Calculated properties

HSE06 gives a germanium vacancy (V_Ge) in monoclinic ordered Ge0.4375Si0.5625 (Pm) (Wyckoff position 1a (0.63, 0, 0.63)) (remark: further charges may be stable) a transition level above valence band (0/-1) of 0.51 eV, a transition level below conduction band (0/-1) of 0.48 eV and a transition level above valence band (-1/-2) of 0.80 eV.
HSE06 gives cubic Ba2ZrSnO6 (Fm-3m) (remark: doubtful: two programs disagree under PBEsol) a shear modulus (Hill average) of 99.51 GPa, a Young's modulus (Hill average) of 248.2 GPa, a Poisson's ratio (Hill average) of 0.247, a longitudinal speed of sound in a polycrystal of 6.641 km/s, a transverse speed of sound in a polycrystal of 3.848 km/s and an elastic Debye temperature of 523.3 K.